{"formula": "LaMg9Ga3", "sg": "C2/m, #12", "xc": "DFT-r2SCAN", "La-site Vzz [×10²¹ V/m²]": -4.63, "ηQ(La)": 0.19, "unsigned quadrupole coupling constant (QCC) of La [MHz]": 23.1, "highest ν_NQR(La) [MHz]": 4.93}
{"formula": "Li4Ce3Ge4", "sg": "Immm, #71", "xc": "DFT-r2SCAN", "Li-site Vzz [×10²¹ V/m²]": 0.05, "ηQ(Li)": 0.79, "unsigned quadrupole coupling constant (QCC) of Li [MHz]": 0.044, "highest ν_NQR(Li) [MHz]": 0.024}
{"formula": "Ba2P6O17", "sg": "P21/c, #14", "xc": "DFT-r2SCAN", "Ba-site Vzz [×10²¹ V/m²]": -10.5, "ηQ(Ba)": 0.51, "unsigned quadrupole coupling constant (QCC) of Ba [MHz]": 60.1, "highest ν_NQR(Ba) [MHz]": 31.3}
{"formula": "Zr6C3ON2", "sg": "C2/m, #12", "xc": "DFT-r2SCAN", "O-site Vzz [×10²¹ V/m²]": -0.67, "ηQ(O)": 0.28, "unsigned quadrupole coupling constant (QCC) of O [MHz]": 0.415, "highest ν_NQR(O) [MHz]": 0.123, "N-site Vzz [×10²¹ V/m²]": -0.55, "ηQ(N)": 0.53}